First-principles data

Formula  Space group  System  Theory  Remark  Result
MgMnRh4Ga2  P4/mmm  -  r2SCAN  -  B$_{0}$ 186 GPa
M-terbium tantalate  -  Ti$_\text{Ta}$, optimal growth conditions for forming the defect  r2SCAN with HSE06 band edges  further charges may be stable  formation energy E$_{f}$ of the defect with charge +1 for a Fermi level at the top of the valence band 0.88 eV; formation energy E$_{f}$ of the defect with charge 0 for a Fermi level at the top of the valence band 1.54 eV; formation energy E$_{f}$ of the defect with charge -1 for a Fermi level at the top of the valence band 2.66 eV; formation energy E$_{f}$ of the defect with charge -2 for a Fermi level at the top of the valence band 7.86 eV
NiPt$_{12}$Cu$_{6}$  No. 148  -  r2SCAN  -  asymmetry parameter η of the Ni EFG tensor 0.00; EFG tensor eigenvalue V$_{zz}$ for Cu 0.86 ×10²¹ V/m²; asymmetry parameter η of the Cu EFG tensor 0.83
Pt3AuZn8  I4/mmm  -  r2SCAN  -  mean atomic volume 17.4 A^3/atom
BaMnZnP  No. 129  -  r2SCAN+rVV10  -  P 3p orbital occupancy per atom 4.5; E$_{F}$-referenced center of mass of the occupied P 3p partial DOS -3.77 eV
K$_{2}$NaMnBr$_{5}$  No. 36  -  r2SCAN+U+rVV10  -  E$_{hull}$ 29 meV atom⁻¹; theoretical density 3.45 g/cm3
Ta$_{6}$VW  No. 65  -  r2SCAN  -  total magnetic moment per atom 0.00 Bohr magnetons per atom
Mn$_{2}$Au  No. 139  -  r2SCAN  without LO-TO splitting  ω$_{max}$(Γ) 220 cm-1